r2SCAN+DMFT at 300 K with a fixed double counting, paramagnetic run on Hf2Mn3Ir in #166, double counting: fixed, bands: r2scan, kelvin: 300 finished: computed paramagnetic-phase band gap from dynamical mean-field theory = 0.0 eV, largest screened local moment along one axis from paramagnetic DMFT = 1.06 μB, largest instantaneous local magnetic moment along one axis from DMFT = 2.39 μB
r2SCAN+DMFT at 600 K with a fixed double counting, paramagnetic run on BaPd5Bi3 in #63 finished: computed paramagnetic-phase band gap from dynamical mean-field theory = 0.0 eV, ratio of the DMFT effective mass to the band mass = 1.02, Sommerfeld coefficient γ per formula unit from DMFT = 9.6 mJ/(mol K²), largest instantaneous local magnetic moment along one axis from DMFT = 0.65 μB, largest screened local moment along one axis from paramagnetic DMFT = 0.02 μB
PBEsol+DMFT at 600 K with a fixed double counting, paramagnetic run on HfTiMnNiSi2 in #11, double counting: fixed, bands: pbesol, kelvin: 600 finished: computed paramagnetic-phase band gap from dynamical mean-field theory = 0.0 eV, ratio of the DMFT effective mass to the band mass = 2.74, Sommerfeld coefficient γ per formula unit from DMFT = 39.2 mJ/(mol K²), local magnetic moment at long times in dynamical mean-field theory = 1.71 μB, DMFT local moment μ_loc (instantaneous) = 2.54 μB
r2SCAN+DMFT at 300 K with a fixed double counting, paramagnetic run on Y2Fe3CoSi4 in P4/nmm, double counting: fixed, bands: r2scan, kelvin: 300 finished: computed paramagnetic-phase band gap from dynamical mean-field theory = 0.0 eV, largest screened local moment along one axis from paramagnetic DMFT = 0.85 μB, largest instantaneous local magnetic moment along one axis from DMFT = 1.97 μB
PBEsol+DMFT at 600 K with a fixed double counting, paramagnetic run on Ta3Fe8Ga in P3m1 finished: computed paramagnetic-phase band gap from dynamical mean-field theory = 0.0 eV, ratio of the DMFT effective mass to the band mass = 2.00, Sommerfeld coefficient γ per formula unit from DMFT = 96.8 mJ/(mol K²), largest instantaneous local magnetic moment along one axis from DMFT = 1.99 μB, largest screened local moment along one axis from paramagnetic DMFT = 0.90 μB
r2SCAN+DMFT at 600 K with a fixed double counting, paramagnetic run on Nb2CoPd5 in P-4m2, double counting: fixed, bands: r2scan, kelvin: 600 finished: computed paramagnetic-phase band gap from dynamical mean-field theory = 0.0 eV, ratio of the DMFT effective mass to the band mass = 1.27, Sommerfeld coefficient γ per formula unit from DMFT = 12.9 mJ/(mol K²), largest screened local moment along one axis from paramagnetic DMFT = 0.32 μB, largest instantaneous local magnetic moment along one axis from DMFT = 1.73 μB
r2SCAN+DMFT at 600 K with a fixed double counting, paramagnetic run on antiperovskite Ti3InC, double counting: fixed, bands: r2scan, kelvin: 600 finished: computed paramagnetic-phase band gap from dynamical mean-field theory = 0.0 eV, ratio of the DMFT effective mass to the band mass = 1.25, largest screened local moment along one axis from paramagnetic DMFT = 0.16 μB, largest instantaneous local magnetic moment along one axis from DMFT = 1.58 μB
PBEsol+DMFT at 600 K with a fixed double counting, paramagnetic run on CuFe2S4 in #160, double counting: fixed, kelvin: 600 finished: computed paramagnetic-phase band gap from dynamical mean-field theory = 0.0 eV, ratio of the DMFT effective mass to the band mass = 2.00, Sommerfeld coefficient γ per formula unit from DMFT = 38.6 mJ/(mol K²), largest screened local moment along one axis from paramagnetic DMFT = 1.00 μB, largest instantaneous local magnetic moment along one axis from DMFT = 1.86 μB